Computed values

formula & symmetry & case & theory & remark & result \\
\hline
ordered Mg0.75Hg0.25Te & #215 & - & r²SCAN+rVV10 & - & energy above hull 10 meV/atom; cohesive energy 2.83 eV/atom; density 4.83 g/cm³; formation energy with spin-orbit coupling -0.799 eV/atom \\
AsBeHSr(11-20) surface & #156 & 9.9 Å film & PBEsol+D3(BJ) & - & calculated band gap 1.17 eV \\
NdSe (100) contact to Ca2Si (100) & - & - & r²SCAN+rVV10 with HSE06 band edges & this method failed a lab check: a barrier's change between two metals on one substrate; 4f levels left out & electron barrier 0.299 eV; hole barrier 0.377 eV \\
BiLa3O3 & #12 & - & HSE & - & energy of formation -2.91 eV per atom \\